Within DFT-LDA, Ca4AuZn [P4/mmm] is found to have a unit-cell volume of 163.7 Å³ and a number of atoms in the cell of 6.
Cd2Sb2O7 [Fd-3m] was studied in PET-OMAD-S (machine-learned potential), where its unit-cell volume (88 atoms) equals 1101 Å³.
tetragonal SnSiO4 [P-421m] was studied in MACE-MPA-0 (machine-learned potential), where its unit-cell volume (12 atoms) equals 122.1 Å³.
Hf3Zr3PtSb2 [P-62m] was studied in mBEEF, where its unit-cell volume (Z = 1) equals 189.1 Å³.
orthorhombic Rh3Ni5 [Cmmm] was studied in GGA-PBEsol, where its unit-cell volume equals 186.2 Å³ and its number of atoms in the cell equals 16.
Within GGA-PBEsol, rhombohedral CaAuAl4Ge2 [R-3m] is found to have a unit-cell volume (hexagonal axes, 24 atoms) of 479.4 Å³.
Within SCAN, trigonal SrZr2As3 [P-3m1] is found to have a unit-cell volume of 138.4 Å³ and a number of formula units Z of 1.
trigonal Mg2CdHgTe4 [P3m1] was studied in r²SCAN+rVV10, where its unit-cell volume (8 atoms) equals 272.5 Å³.
Within GGA-PBEsol, monoclinic Rb2Ir3Pt7Si5 [C2] is found to have a unit-cell volume of 617.8 Å³, a number of formula units Z of 2 and a volume per atom of 18.17 Å³.
Within SevenNet-0 (machine-learned potential), tetragonal NbVMn2 [P4/mmm] is found to have a unit-cell volume (Z = 1) of 51.64 Å³ and a volume per atom of 12.91 Å³.
Within PET-MAD-S 1.6 (machine-learned potential), monoclinic Ag2GaAlS4 [C2] is found to have a unit-cell volume of 342.4 Å³ and a number of formula units Z of 2.
Within r²SCAN, monoclinic Na5VO4F2 [P21/c] is found to have a unit-cell volume (48 atoms) of 690.2 Å³.